Computed values

At the r2SCAN+rVV10 level, CsDyGeBr6 in P312 shows a formation enthalpy of -1.59 eV/atom. According to MACE-MPA-0 (machine-learned potential), Mg2Zn3Te5 in R3m has a formation enthalpy of -0.65 eV/atom.